Computed values

compound; symmetry; method; remark; result
Cd5OS4; I-4; HSE06+D3; -; total spin moment 0.00 μB per formula unit
Mn3SnAs; P-4m2; LDA; -; magnetic moment per formula unit 0.00 μB
Ru5Co3; P3m1; HSE06; another spin order may be lower; total spin moment 7.90 μB per formula unit
Co6CrO8; P-1; r2SCAN; another spin order may be lower; total magnetic moment 20.16 μB/formula unit